According to vdW-DF-cx, orthorhombic ZrTi<sub>3</sub>N<sub>4</sub>Cl<sub>4</sub> (space group Cmm2) has a unit cell volume (24 atoms) of 418.8 Å³. At the r²SCAN+D4 level, monoclinic C<sub>10</sub>H<sub>4</sub>Bi<sub>2</sub>S<sub>2</sub> (space group P2<sub>1</sub>/c) shows a unit cell volume of 513.3 Å³, a number of atoms in the cell of 36 and a volume per atom of 14.26 Å³. At the r²SCAN level, rhombohedral GeBi<sub>2</sub>Se<sub>2</sub>Te<sub>2</sub> (space group R-3m) shows a unit cell volume (hexagonal axes, Z = 3) of 603.6 Å³ and a volume per atom of 28.74 Å³. According to r²SCAN, trigonal Mg<sub>2</sub>STe (space group P3m1) has a unit cell volume of 111.0 Å³ and a number of formula units Z of 1. At the r²SCAN+rVV10 level, tetragonal Be<sub>4</sub>P<sub>2</sub>Se (space group I-4m2) shows a unit cell volume (14 atoms) of 198.4 Å³. At the AM05 level, Ni shows a unit cell volume (4 atoms) of 41.34 Å³. According to r²SCAN+rVV10, orthorhombic ScTeSe (space group Cmcm) has a unit cell volume (Z = 4) of 318.7 Å³. According to PET-MAD-S 1.6 (machine-learned potential), tetragonal lithium gallium sulfide LiGaS<sub>2</sub> (space group I-42d) has a unit cell volume of 320.0 Å³ and a number of formula units Z of 4. At the LDA level, Ag3AsSe4 (space group P-43m) shows a unit cell volume of 195.4 Å³ and a number of atoms in the cell of 8. According to GGA-PBEsol, CaBi2O4 (space group C2/m) has a unit cell volume of 239.6 Å³ and a number of formula units Z of 2. At the BLYP level, hexagonal magnesium cadmium zinc sulfide MgCdZnS<sub>3</sub> (space group P6<sub>3</sub>mc) shows a unit cell volume of 289.6 Å³ and a number of formula units Z of 2. According to GGA-PBEsol, monoclinic Cd<sub>4</sub>Hg<sub>2</sub>S<sub>3</sub>Te<sub>2</sub>Se (space group Cm) has a unit cell volume of 681.9 Å³, a number of formula units Z of 2 and a volume per atom of 28.41 Å³. According to r²SCAN+rVV10, rhombohedral europium tin bromide EuSnBr<sub>4</sub> (space group R-3m) has a unit cell volume (hexagonal axes) of 1244 Å³ and a number of atoms in the cell of 36. According to PET-OMAD-S (machine-learned potential), hexagonal titanium rhodium arsenide TiRhAs (space group P-62m) has a unit cell volume (Z = 3) of 133.1 Å³. According to r²SCAN, monoclinic potassium gallium yttrium oxide K<sub>2</sub>GaYO<sub>4</sub> (space group P2/m) has a unit cell volume (8 atoms) of 112.8 Å³. According to GAM, orthorhombic intermetallic TaTi<sub>2</sub>MoCo<sub>2</sub> (space group Fmm2) has a unit cell volume (24 atoms) of 351.5 Å³ and a volume per atom of 14.65 Å³. At the MACE-MPA-0 (machine-learned potential) level, rhombohedral barium strontium telluride BaSrTe<sub>2</sub> (space group R3m) shows a unit cell volume (hexagonal axes) of 496.8 Å³ and a number of formula units Z of 3. At the optB88-vdW level, delta-TaN (space group Fm-3m) shows a unit cell volume (Z = 4) of 85.33 Å³. At the MACE-MPA-0 (machine-learned potential) level, hexagonal BN (space group P6<sub>3</sub>/mmc) shows a unit cell volume of 21.48 Å³, a number of atoms in the cell of 4 and a volume per atom of 5.371 Å³. At the r²SCAN level, Zr5Ge4 (space group P63/mcm) shows a unit cell volume of 343.4 Å³ and a number of formula units Z of 2. At the rVV10 level, DyGeTe3 (space group P-31m) shows a unit cell volume (Z = 2) of 341.8 Å³. At the PET-MAD-S 1.6 (machine-learned potential) level, Sc4Ag2HgAl (space group C2/m) shows a unit cell volume of 325.1 Å³ and a number of atoms in the cell of 16. At the r²SCAN+D3(BJ)-ATM level, Sc4GeO8 (space group C2/m) shows a unit cell volume (Z = 2) of 307.7 Å³. According to r²SCAN+D3(BJ), rhombohedral Bi<sub>3</sub>SbSeTe<sub>5</sub> (space group R3m) has a unit cell volume (hexagonal axes, 30 atoms) of 999.1 Å³.